r2SCAN gives Cs$_3$HgCd$_2$F$_9$ (space group P$\bar{3}$m1) a CBM effective mass of 0.47 m_0.
r2SCAN predicts that TlBC4N4 (space group I41/a) has a V$_{zz}$(Tl) of -2.49 ×10²¹ V/m², an EFG asymmetry (Tl) of 0.00, a V$_{zz}$(B) of 0.022 ×10²¹ V/m², an EFG asymmetry (B) of 0.00, a modulus of the boron nuclear quadrupole coupling e²Qq/h of 0.021 MHz and a frequency of the uppermost B NQR line of 0.011 MHz.
r2SCAN gives MgW$_2$Ir$_3$ (space group P4/mmm) an average Bader volume per Mg atom of 5.0 Å^3, an average Bader volume per W atom of 12.9 Å^3 and an average Bader volume per Ir atom of 19.6 Å^3.
r2SCAN+rVV10 gives Rb$_4$ClF$_3$ (space group Cmmm) a mean atomic volume of 25.0 A^3/atom.